{"compound": "CdZnSc4O8", "space_group": "F-43m", "system": "on the lattice of CdZnIn4O8", "method": "r²SCAN", "computed energy gap [eV]": 3.38}